Computed values

In2 N1 Ti6 (0001) surface (P-3m1), outermost layer 2 Ti, subsurface TiIn by DFT-r2SCAN → surface energy per unit area 1.81 J/m2
Rb2KInF6 (I4/m) by DFT-r2SCAN → energy offset between the first and second valence bands 0.00 eV
YBi2PuO8 (C2/m) by DFT-HSE06 → calculated band gap 2.02 eV
Hf1 Rh1 Ti4 (C2/m) by DFT-r2SCAN → product of resistivity and electron mean free path along the least favourable axis 25.9 ×10⁻¹⁶ Ω m²